Crystal	Symmetry	Method	Remark	Net magnetic moment [μB per atom]
ThRh2Si2	I4/mmm	PBEsol	-	0.00
FeAlO₂(OH)₂	Fdd2	r2SCAN+U	-	0.00
SnF₂ (tin(II) fluoride)	Fm3̄m	PBE	-	0.00
SrMg(BF4)F3	P21/m	r2SCAN+rVV10	-	0.00
Mg₃SiO₅	R3̄	r2SCAN	-	0.00
Lu₃Y₇In₆	P6̄2m	r2SCAN	-	0.05
D019 MoCo₃	-	r2SCAN	-	0.00
NaVO₃ (sodium trioxovanadate(V))	R3̄	PBEsol	-	0.00
Li2MgZrF8	I-4	LDA	-	0.00
PrCd₃	Fm3̄m	r2SCAN	4f moments left out	0.00
CaLa₂Se₄	I4̄2d	r2SCAN+rVV10	-	0.00
Y₂ZnH₂	I4/mmm	PBEsol	-	0.00